When SrHgHfZrO₆ in Pc (temperature: 300) is calculated with HSE06, the phonon thermal conductivity κph at 300 K in the best heat-conducting direction, calculated with HSE06 is 2.29 W m-1 K-1, the isotropic average of κl at 300 K in the absence of isotopic disorder (HSE06 Boltzmann transport calculation) is 2.13 W m-1 K-1, the relative contribution of four-phonon processes to the scattering of heat-carrying modes at 300 K, from the Boltzmann transport equation with HSE06 is 8.5 %, the phonon mean-free-path at a normalised accumulated thermal conductivity of 0.5 at 300 K (Peierls–Boltzmann equation, HSE06) is 7.0 nm, the lattice thermal conductivity along the a axis at 300 K from the Boltzmann transport equation with HSE06 is 2.28 W m-1 K-1 and the BTE-calculated LTC along the b axis at 300 K using HSE06 is 1.87 W m-1 K-1.